First-principles data

Crystal  Space group  Method  Energy relative to the zinc blende structure [meV/atom]
2H-SiC  P63mc  DFT-r2SCAN  4.05